Calculated properties

compound; symmetry; system; method; result; experiment
HfZr2TiN4; P4/mmm; -; r2SCAN meta-GGA; lowest ω_opt(Γ) (< 0 if imaginary) 166.9 cm⁻¹; -
Co1 Cu1 Sn8; #21; -; GGA-PBE; lowest ω_opt(Γ) (< 0 if imaginary) 39.79 cm⁻¹; -
TiTaC; R3m; -; MACE-MPA-0 (machine-learned potential); lowest ω_opt(Γ) (< 0 if imaginary) 164.7 cm⁻¹; -
CuAu-I Ga0.5Al0.5As; -; (110)-plane biaxial strain: -1.2%; GGA-PBEsol; "lowest ω_opt(Γ) (< 0 if imaginary) 78.46 cm⁻¹; direction-averaged lattice contribution to the thermal conductivity at room temperature 35.54 W m⁻¹ K⁻¹; lattice thermal conductivity perpendicular to the c axis at room temperature 37.09 W m⁻¹ K⁻¹; c-axis phonon thermal conductivity κ_ph at room temperature 32.44 W m⁻¹ K⁻¹; average lattice thermal conductivity of the isotopically pure crystal at room temperature 35.98 W m⁻¹ K⁻¹"; unstrained Ga0.5Al0.5As (alloy, F-43m): thermal conductivity 11 W/(m K) (alloy)
Ag1 Ni2 Sn1; #225; -; GGA-PBEsol; lowest ω_opt(Γ) (< 0 if imaginary) 150.9 cm⁻¹; -
K1 P1 Sn1; #186; -; rev-vdW-DF2; lowest ω_opt(Γ) (< 0 if imaginary) 40.85 cm⁻¹; -
Al1 As2 Ga2 Sb1; #119; -; GGA-PBEsol; "lowest ω_opt(Γ) (< 0 if imaginary) 54.75 cm⁻¹; direction-averaged lattice contribution to the thermal conductivity at room temperature 21.06 W m⁻¹ K⁻¹; lattice thermal conductivity perpendicular to the c axis at room temperature 24.68 W m⁻¹ K⁻¹; c-axis phonon thermal conductivity κ_ph at room temperature 13.81 W m⁻¹ K⁻¹; average lattice thermal conductivity of the isotopically pure crystal at room temperature 21.35 W m⁻¹ K⁻¹"; -
ordered Hf0.6Zr0.4Se2; #164; -; PBE+D3(BJ); lowest ω_opt(Γ) (< 0 if imaginary) 14.39 cm⁻¹; -
D022 TiAl3; I4/mmm; -0.8% uniaxial strain along [001]; PET-MAD-S 1.6 (machine-learned potential); lowest ω_opt(Γ) (< 0 if imaginary) 210.8 cm⁻¹; -
Pd1 Se3 Sr2; #71; -; GGA-PBEsol; lowest ω_opt(Γ) (< 0 if imaginary) -64.63 cm⁻¹; -
HfPd2Ga; Fm-3m; -; DFT-LDA; lowest ω_opt(Γ) (< 0 if imaginary) 89.58 cm⁻¹; -
w-aluminum nitride; -; -; GGA-PBEsol; lowest ω_opt(Γ) (< 0 if imaginary) 235.7 cm⁻¹; -